Computed values

Calculations on Pt3Ni in Pmmm with PBEsol yield a conventional cell volume of 56.06 Å³ and a number of atoms in the cell of 4. Calculations on Mo2W2S7Te in P3m1 with rev-vdW-DF2 yield a conventional cell volume of 225.0 Å³ and a number of formula units Z of 1. Calculations on NaLi2S9 in Imm2 with HSE06 yield a conventional cell volume of 506.4 Å³ and a number of formula units Z of 2. With MACE-MPA-0 (machine-learned potential), we obtain for B20 cobalt monogermanide a conventional cell volume (Z = 4) of 99.14 Å³.